Calculated properties

Task: estimate the DFT-r2SCAN result for MgWPt6 (P4/mmm).
Answer: stiffness coefficient c11 344 GPa, stiffness coefficient c12 188 GPa, stiffness coefficient c13 194 GPa, stiffness coefficient c33 335 GPa, stiffness coefficient c44 129 GPa and stiffness coefficient c66 136 GPa

Task: estimate the DFT-PBEsol result for Pt2Si3(10-10) (P63/mmc) (10.1 Å thick).
Answer: D(E) averaged from about 0.2 eV below to about 0.2 eV above EF 0.436 states/eV per atom

Q: What does DFT-r2SCAN give for TiGa3Si2 (Imm2)?
A: The V/N is 17 Å³ per atom.

Q: What does DFT-r2SCAN give for CaEu2YbAs2O (Immm)?
A: The spontaneous magnetization is 0.99 T and the degree of spin polarisation at the Fermi energy is 94 %.